Within r2SCAN+rVV10, rhombohedral MnIn2Se2S2 in R3m is found to have a unit cell volume (hexagonal axes) of 515.6 Å³ and a number of atoms in the cell of 21.

rhombohedral SiSn in R3m was studied in GGA-PBEsol, where its volume of the conventional unit cell (hexagonal axes) equals 804.6 Å³ and its number of formula units Z equals 15.

tetragonal KRb3Mg4Bi4 intermetallic in I4mm was studied in GGA-PBEsol, where its cell volume equals 831.2 Å³ and its number of formula units Z equals 2.

tetragonal lithium gallium aluminum oxide Li2GaAlO4 in I-4 was studied in TM, where its unit cell volume equals 165.9 Å³, its number of formula units Z equals 2 and its volume per atom equals 10.37 Å³.

Within r2SCAN+D3(BJ)-ATM, tetragonal lithium indium aluminum selenide Li2InAlSe4 in I-42m is found to have a cell volume of 384.6 Å³ and a number of formula units Z of 2.

triclinic Sr3Ca5Mn3Fe5O24 in P1 was studied in r2SCAN+U, where its unit-cell volume (Z = 1) equals 436.0 Å³.

Within GGA-PBEsol, monoclinic Cd4HgSSeTe3 in Cm is found to have a cell volume (20 atoms) of 617.2 Å³ and a volume per atom of 30.86 Å³.

monoclinic Na2MgSiO4 in Pc was studied in r²SCAN, where its unit cell volume (Z = 2) equals 201.3 Å³.

orthorhombic LaLuO3 was studied in r²SCAN, where its unit cell volume (20 atoms) equals 292.6 Å³ and its volume per atom equals 14.63 Å³.

orthorhombic Cd2SnGeAs4 in Aem2 was studied in PET-OMat-S (machine-learned potential), where its cell volume (32 atoms) equals 902.5 Å³.

Within PBE+U, triclinic chromium silver oxide Cr8Ag5O16 in P-1 is found to have a unit cell volume of 376.1 Å³, a number of formula units Z of 1 and a volume per atom of 12.97 Å³.

monoclinic C3H9ClSn in P2_1/m was studied in r2SCAN+D3(BJ), where its conventional cell volume (Z = 2) equals 323.8 Å³.

Within r2SCAN+rVV10, monoclinic platinum indium selenide PtIn2Se5 in C2/m is found to have a cell volume V of 799.7 Å³, a number of atoms in the cell of 32 and a volume per atom of 24.99 Å³.

Within r2SCAN+rVV10, monoclinic C14H14Br2N4Pb in P2/c is found to have a cell volume V of 915.6 Å³ and a number of atoms in the cell of 70.

Within r²SCAN, orthorhombic VRh2Pt3 intermetallic in Fddd is found to have a conventional cell volume (48 atoms) of 690.7 Å³ and a volume per atom of 14.39 Å³.

monoclinic tungsten tin silicide WSnSi in Cm was studied in GGA-PBEsol, where its unit-cell volume equals 391.5 Å³, its number of formula units Z equals 8 and its volume per atom equals 16.31 Å³.